| crystal | space group | method | modulus of rigidity (G) [GPa] | elastic modulus [GPa] | ν | calculated density [g/cm3] | bulk modulus [GPa] | universal anisotropy factor A_U |
|---|---|---|---|---|---|---|---|---|
| SrNiPdIn5 | Imm2 | DFT-r2SCAN | 32.2 | 83.1 | 0.29 | 7.50 | 64.4 | 0.20 |